{"formula": "Li3ClI2", "sg": "Imm2, #44", "xc": "PBEsol", "unit cell volume [Å³]": 329.0, "number of formula units Z": 2}
{"formula": "Ta2TiC2", "sg": "R-3m, #166", "xc": "r2SCAN", "unit cell volume (hexagonal axes, Z = 3) [Å³]": 185.5}
{"formula": "In5Cu2Ag", "sg": "Cm, #8", "xc": "HSE12", "unit cell volume [Å³]": 332.6, "number of formula units Z": 2}
{"formula": "Sc2NiAl4Si2", "sg": "I4/mmm", "xc": "PBEsol", "unit cell volume [Å³]": 292.4, "number of atoms in the cell": 18}
{"formula": "Ni9PtCo2", "sg": "P4/mmm, #123", "xc": "PBE", "unit cell volume [Å³]": 136.1, "number of atoms in the cell": 12, "volume per atom [Å³]": 11.34}
{"formula": "Ga3AlSb2As2", "sg": "Cm", "xc": "r2SCAN+D3(BJ)", "unit cell volume [Å³]": 407.0, "number of formula units Z": 2}
{"formula": "Ca5(PO4)3", "sg": "P63/m", "xc": "r2SCAN", "unit cell volume [Å³]": 530.4, "number of atoms in the cell": 40}
{"formula": "HgTe", "sg": "P3221", "xc": "PBE", "remark": "doubtful", "unit cell volume [Å³]": 202.5, "number of formula units Z": 3}